DFT results

[r2SCAN] ThCdTeO₆ (P3̄1c): electron eff. mass (ab plane) = 0.56 m₀, me* along c = 0.62 m₀
[r2SCAN+rVV10] Tl₂AsHS₄ (P1): me* (15° from [110]) = 0.70 m₀, me* (12° from [11̄1̄]) = 0.76 m₀, me* (20° from [101]) = 1.3 m₀
[r2SCAN+U+rVV10] VTlNa₂Br₆ (P1): me* (6° from [101]) = 2.8 m₀, me* (25° from [101̄]) = 7.2 m₀, me* at 26° from the (010) plane normal = 12 m₀
[r2SCAN] TlCeCuS3 (Cmcm): me*[100] = 12 m₀, me* along c = 37 m₀
[r2SCAN+rVV10] Bi4Po2O9Br2 (P4mm): electron eff. mass (ab plane) = 0.27 m₀, me* along c = 0.22 m₀
[r2SCAN] TaScPtO₆ (P4₂nm): electron eff. mass (ab plane) = 0.69 m₀, me* along c = 0.75 m₀
[r2SCAN+rVV10] AuVO4 (Cc): mn* at 8° to the bc-plane normal = 0.90 m₀, conduction-band effective mass at 8° from the c axis = 4.0 m₀, electron mass parallel to the b-axis = 23 m₀
[r2SCAN] CdBa₂F₆ (Immm): me*[100] = 0.56 m₀, electron mass parallel to the b-axis = 0.63 m₀, me* along c = 0.66 m₀
[r2SCAN+rVV10] C₁₂H₁₃NO₆ (P1̄): me* (29° from [101̄]) = 3.5 m₀, me* (3° from [111]) = 8.7 m₀, me* (13° from [11̄1]) = 20 m₀
[r2SCAN] Ba₃Te₂O₉ (P6₃/mmc): electron eff. mass (ab plane) = 0.51 m₀, me* along c = 0.50 m₀
[r2SCAN+rVV10] HfPu₂Rb₂Se₆ (C2/m): electron mass parallel to the b-axis = 5.8 m₀, me*[100] = 13 m₀
[r2SCAN] Bi₂Ni₄ZrHf₂Sb₂ (I4̄2m): electron eff. mass (ab plane) = 0.92 m₀, me* along c = 0.73 m₀
[r2SCAN] PuPm₃Na₄S₈ (R3̄m): electron eff. mass (ab plane) = 5.5 m₀
[r2SCAN+rVV10] C₆H₈Li₂O₄ (P1̄): me* (3° from [100]) = 7.1 m₀, me* at 8° from the ab-plane normal = 33 m₀
[r2SCAN] BiMgSrH (P4/nmm): electron eff. mass (ab plane) = 0.39 m₀, me* along c = 0.29 m₀
[r2SCAN] Cu2HfTe2Se (C2/m): electron mass parallel to the b-axis = 0.38 m₀, mn* at 8° to the bc-plane normal = 1.4 m₀, conduction-band effective mass at 8° from the c axis = 3.4 m₀